DFT results

N2H8CrCl6 (No. 225)
functional: r²SCAN+U+rVV10
site moments (Cr): 2.07 μB
site moments (Cl): -0.04 μB

Sc3MgC (Pm-3m)
functional: DFT-r2SCAN
site moments (Sc): 0.10 μB
site moments (Mg): 0.15 μB
site moments (C): -0.04 μB

VKPS5 (No. 12)
functional: r²SCAN+rVV10
site moments (V): 1.04 μB

CePu3P4 (Cmmm)
functional: DFT-r2SCAN
site moments (Ce): 0.75 μB

AmBS3 (No. 33)
functional: DFT-r2SCAN
site moments (Am): 5.96 μB

CoFeTi2 (No. 123)
functional: DFT-r2SCAN
site moments (Ti): -0.56 μB
site moments (Fe): 1.47 μB
site moments (Co): 1.33 μB

Ca2Ba13 (No. 2)
functional: DFT-r2SCAN
site moments (Ca): -0.03 μB

Ba5SrPd (Immm)
functional: DFT-r2SCAN
site moments (Sr): -0.08 μB